Within HSE, a (110)-oriented surface of Ba₂YTaO₆ (barium yttrium tantalate) (Fm-3m) (2 O termination above Ba₂YTaO₂, from the bulk band edges) is found to have a CBM depth below vacuum of 1.61 eV.
Within r²SCAN, Ti5PtSb2 (I4/mcm) is found to have a NN Pt–Pt separation of 2.63 Å, a NN Ti–Ti separation of 2.63 Å, a shortest Ti–Pt distance of 2.73 Å and a shortest Ti–Sb distance of 2.74 Å.
Within r²SCAN, the Ti–P complex (Ti_Si–P_Si) in beta-trisilicon tetranitride is found to have a relative energy of the most stable configuration found at 3.89 Å separation (q = +1, closest pair set to zero) of 0.25 eV.
TlBSe3 (Cc) was studied in r²SCAN+rVV10, where its volumetric mass density equals 6.25 g cm⁻³, its energy above the convex hull of competing phases equals -2 meV atom⁻¹ and its cohesive energy (E_coh) equals 3.64 eV/atom.